With r2SCAN meta-GGA, we obtain for HfAu3 in Pmmn a constant-volume heat capacity at 50 K of 55.6 J/(mol K), a constant-volume heat capacity at 100 K of 84.4 J/(mol K), a constant-volume heat capacity at 200 K of 95.6 J/(mol K), a constant-volume heat capacity at 298 K of 98.0 J/(mol K), a constant-volume heat capacity at 600 K of 99.2 J/(mol K) and a constant-volume heat capacity at 1000 K of 99.6 J/(mol K).
Calculations on BaYCo₂O₅ in P1, No. 1 with r²SCAN+U yield a constant-volume heat capacity at 50 K of 33.3 J/(mol K), a constant-volume heat capacity at 100 K of 89.1 J/(mol K), a constant-volume heat capacity at 200 K of 156.6 J/(mol K), a constant-volume heat capacity at 298 K of 186.3 J/(mol K), a constant-volume heat capacity at 600 K of 213.3 J/(mol K) and a constant-volume heat capacity at 1000 K of 220.5 J/(mol K).
Calculations on YNiGe2 in Cmcm with r2SCAN meta-GGA yield a constant-volume heat capacity at 50 K of 28.4 J/(mol K), a constant-volume heat capacity at 100 K of 64.0 J/(mol K), a constant-volume heat capacity at 200 K of 87.6 J/(mol K), a constant-volume heat capacity at 298 K of 94.0 J/(mol K), a constant-volume heat capacity at 600 K of 98.4 J/(mol K) and a constant-volume heat capacity at 1000 K of 99.2 J/(mol K).
With r²SCAN+rVV10, we obtain for GeP₂S₆ in R3, No. 146 a constant-volume heat capacity at 50 K of 40.5 J/(mol K), a constant-volume heat capacity at 100 K of 99.9 J/(mol K), a constant-volume heat capacity at 200 K of 162.9 J/(mol K), a constant-volume heat capacity at 298 K of 189.9 J/(mol K), a constant-volume heat capacity at 600 K of 214.2 J/(mol K) and a constant-volume heat capacity at 1000 K of 220.5 J/(mol K).